DFT results

1. AlAs/Al0.4375Ga0.5625As on GaAs(001): HSE06 + SOC conduction band offset of Al0.4375Ga0.5625As with respect to AlAs 0.278 eV, valence band offset of AlAs with respect to Al0.4375Ga0.5625As -0.334 eV, calculated energy gap of AlAs 1.971 eV, calculated energy gap of Al0.4375Ga0.5625As 1.916 eV
2. In0.5Al0.375Ga0.125As/indium phosphide heterojunction, coherently strained to (110)-oriented InP: HSE06 + SOC conduction band offset of InP with respect to In0.5Al0.375Ga0.125As -0.052 eV, valence band offset of In0.5Al0.375Ga0.125As with respect to InP 0.253 eV, calculated energy gap of In0.5Al0.375Ga0.125As 1.183 eV, calculated energy gap of InP 1.384 eV
3. GaAs0.25Sb0.75/InAs on InP0.8125Sb0.1875(001): HSE06 + SOC conduction band offset of InAs with respect to GaAs0.25Sb0.75 -0.676 eV, valence band offset of GaAs0.25Sb0.75 with respect to InAs 0.438 eV, calculated energy gap of GaAs0.25Sb0.75 0.551 eV, calculated energy gap of InAs 0.313 eV
4. Cd0.9375Mg0.0625S0.125Te0.875/HgxCd1−xTe (x = 0.5) heterojunction, coherently strained to (001)-oriented CdTe: HSE06 + SOC conduction band offset of Hg0.5Cd0.5Te with respect to Cd0.9375Mg0.0625S0.125Te0.875 -0.459 eV, valence band offset of Cd0.9375Mg0.0625S0.125Te0.875 with respect to Hg0.5Cd0.5Te -0.297 eV, calculated energy gap of Cd0.9375Mg0.0625S0.125Te0.875 1.181 eV, calculated energy gap of Hg0.5Cd0.5Te 0.425 eV
5. aluminum phosphide/gallium phosphide heterojunction, coherently strained to (110)-oriented GaP: HSE06 + SOC conduction band offset of GaP with respect to AlP 0.610 eV, valence band offset of AlP with respect to GaP -0.584 eV, calculated energy gap of AlP 2.19 eV, calculated energy gap of GaP 2.22 eV [measured: the interface of AlP with GaP (zincblende): valence band offset 0.55 eV (GaP's edge is the higher)]
6. GaAs1−xSbx (x = 0.6875)/AlAs1−xSbx (x = 0.5625) heterojunction, coherently strained to (001)-oriented InP: HSE06 + SOC conduction band offset of AlAs0.4375Sb0.5625 with respect to GaAs0.3125Sb0.6875 0.250 eV, valence band offset of GaAs0.3125Sb0.6875 with respect to AlAs0.4375Sb0.5625 0.578 eV, calculated energy gap of GaAs0.3125Sb0.6875 0.652 eV, calculated energy gap of AlAs0.4375Sb0.5625 1.480 eV
7. InxAl1−xP (x = 0.8125)/In0.9375Al0.0625As0.75P0.25 heterojunction, coherently strained to (001)-oriented InP: HSE06 + SOC conduction band offset of In0.9375Al0.0625As0.75P0.25 with respect to In0.8125Al0.1875P -0.512 eV, valence band offset of In0.8125Al0.1875P with respect to In0.9375Al0.0625As0.75P0.25 -0.457 eV, calculated energy gap of In0.8125Al0.1875P 1.676 eV, calculated energy gap of In0.9375Al0.0625As0.75P0.25 0.706 eV
8. LaScO3/PbZr0.25Sn0.75O3 on LaScO3(001): a dielectric-dependent hybrid + SOC (remark: this method failed a lab check: barrier for electrons) conduction band offset of PbZr0.25Sn0.75O3 with respect to LaScO3 -2.286 eV
9. β-Al0.75In0.5Ga0.75O3/β-Al0.5In0.25Ga1.25O3 on β-Al0.5In0.25Ga1.25O3(010): a dielectric-dependent hybrid + SOC conduction band offset of β-Al0.5In0.25Ga1.25O3 with respect to β-Al0.75In0.5Ga0.75O3 0.232 eV, calculated energy gap of β-Al0.75In0.5Ga0.75O3 4.963 eV, calculated energy gap of β-Al0.5In0.25Ga1.25O3 5.135 eV